Ni₂IrB (Cmcm, #63)
functional: r2SCAN
electric field gradient Vzz at Ni: -1.71 ×10²¹ V/m²
asymmetry parameter η of the Ni EFG tensor: 0.51
Ni NQCC (absolute value): 6.71 MHz
highest NQR transition frequency for Ni: 3.50 MHz
electric field gradient Vzz at B: 0.53 ×10²¹ V/m²
asymmetry parameter η of the B EFG tensor: 0.67